Calculated properties

Formula	Space group	System	Method	Remark	Result
ordered Sn0.5Ge0.5O2	I41md	conduction electrons	HSE06 with spin–orbit coupling	-	Seebeck coefficient at 300 K and a carrier concentration of 1e+18 cm⁻³ -314 uV/K; Seebeck coefficient at 300 K and a carrier concentration of 1e+19 cm⁻³ -137 uV/K; Seebeck coefficient at 300 K and a carrier concentration of 1e+20 cm⁻³ -36 uV/K
AuCu3-type LaPd3	-	-	DFT (r2SCAN)	-	dNN(La–Pd) 2.97 angstrom
Sr2PdPt3As4	P-4m2	-	DFT (r2SCAN)	-	colour parameter L* 74; color coordinate a* 5; yellowness (b*) 19; CIELAB chroma C* 19
I-42d CuInTe2(110) on F-43m CuI(110)	-	-	r2SCAN+rVV10 with HSE06 band edges	not checked against measurements	ΔEv (film relative to the substrate) 0.53 eV; ΔEc (film relative to the substrate) -1.19 eV
C9H6N2O5	P-1	-	r2SCAN+rVV10	-	computed Eg 2.16 eV
ordered Mo0.75W0.25O3	Pm	-	HISS	doubtful	electron effective mass 0.45 mₑ
ordered BaIn1.5Ga0.5Al2	P-4m2	-	DFT (r2SCAN)	-	volume-normalized absorption cross section of a small nanosphere in water (400–700 nm) 11 μm²/μm³; volume-normalized absorption cross section of a small nanosphere in water (700–1350 nm) 4.8 μm²/μm³
InF3	R-3c	conduction electrons	r2SCAN with spin–orbit coupling	-	Seebeck coefficient at 900 K and a carrier concentration of 1e+18 cm⁻³ -548 uV/K; Seebeck coefficient at 900 K and a carrier concentration of 1e+19 cm⁻³ -351 uV/K; Seebeck coefficient at 900 K and a carrier concentration of 1e+20 cm⁻³ -167 uV/K
MgCu2Se2	R-3m	(11-20) facet, film 15.7 angstroms in thickness	r2SCAN+D3(BJ)-ATM	-	surface energy γ 0.68 J m⁻²
BaSr2AgCl8	P-1	-	hybrid DFT (HSE06)	-	largest sphere-integrated Ag moment magnitude 0.41 μ_B; largest sphere-integrated Cl moment magnitude 0.13 μ_B
Ta3Nb4	I4/mmm	(001) biaxial strain, ε = -0.8%	r2SCAN+SOC	-	D(E) averaged from about 0.2 eV below to about 0.2 eV above EF 1.413 states/eV per atom; strain energy 1.757 meV per atom; half-trace of the in-plane stress tensor (compression negative) -1.742 GPa
RuPdZnSn	Pmmm	-	DFT (r2SCAN)	-	principal EFG component Vzz at the Ru site -2.63 ×10²¹ V/m²; ruthenium electric field gradient (EFG) asymmetry parameter 0.60; absolute value of eQV_zz/h at the ruthenium nucleus 29.3 MHz; Ru NQR frequency ν_NQR (highest line) 8.28 MHz; principal EFG component Vzz at the Pd site 5.99 ×10²¹ V/m²; palladium electric field gradient (EFG) asymmetry parameter 0.91